Calculations on tetragonal La₃N₆Nb₂ [I4/mmm] with r²SCAN yield a per-axis rms displacement of La atoms from equilibrium at 0 K of 0.034 angstrom, a per-axis rms displacement of Nb atoms from equilibrium at 0 K of 0.031 angstrom and a per-axis rms displacement of N atoms from equilibrium at 0 K of 0.063 angstrom.
Calculations on 6H-Ba₃O₉Sb₂Zn with r²SCAN yield a per-axis rms displacement of Ba atoms from equilibrium at 0 K of 0.038 angstrom, a per-axis rms displacement of Zn atoms from equilibrium at 0 K of 0.042 angstrom, a per-axis rms displacement of Sb atoms from equilibrium at 0 K of 0.030 angstrom and a per-axis rms displacement of O atoms from equilibrium at 0 K of 0.062 angstrom.
With r2SCAN+U, we obtain for MgZnNiF6 [P-31c] a per-axis rms displacement of Mg atoms from equilibrium at 0 K of 0.050 angstrom, a per-axis rms displacement of Zn atoms from equilibrium at 0 K of 0.042 angstrom, a per-axis rms displacement of Ni atoms from equilibrium at 0 K of 0.040 angstrom and a per-axis rms displacement of F atoms from equilibrium at 0 K of 0.059 angstrom.
Calculations on tetragonal Ba₃O₅Sc₂Se [P4/mmm] with r²SCAN yield a per-axis rms displacement of Ba atoms from equilibrium at 0 K of 0.037 angstrom, a per-axis rms displacement of Sc atoms from equilibrium at 0 K of 0.040 angstrom, a per-axis rms displacement of O atoms from equilibrium at 0 K of 0.062 angstrom and a per-axis rms displacement of Se atoms from equilibrium at 0 K of 0.048 angstrom.
Calculations on tetragonal Co₂O₅P [I4₁/amd] with r2SCAN+U yield a per-axis rms displacement of Co atoms from equilibrium at 0 K of 0.039 angstrom, a per-axis rms displacement of P atoms from equilibrium at 0 K of 0.038 angstrom and a per-axis rms displacement of O atoms from equilibrium at 0 K of 0.059 angstrom.
Calculations on rhombohedral Ca₂O₈Pd₃ [R3̄m] with r²SCAN yield a per-axis rms displacement of Ca atoms from equilibrium at 0 K of 0.045 angstrom, a per-axis rms displacement of Pd atoms from equilibrium at 0 K of 0.030 angstrom and a per-axis rms displacement of O atoms from equilibrium at 0 K of 0.052 angstrom.
With r²SCAN, we obtain for BaHfS3 [Pnma] a per-axis rms displacement of Ba atoms from equilibrium at 0 K of 0.043 angstrom, a per-axis rms displacement of Hf atoms from equilibrium at 0 K of 0.033 angstrom and a per-axis rms displacement of S atoms from equilibrium at 0 K of 0.055 angstrom.
Calculations on η-Al₂NNiTi₃ with r²SCAN yield a per-axis rms displacement of Ti atoms from equilibrium at 0 K of 0.040 angstrom, a per-axis rms displacement of Ni atoms from equilibrium at 0 K of 0.040 angstrom, a per-axis rms displacement of Al atoms from equilibrium at 0 K of 0.045 angstrom and a per-axis rms displacement of N atoms from equilibrium at 0 K of 0.051 angstrom.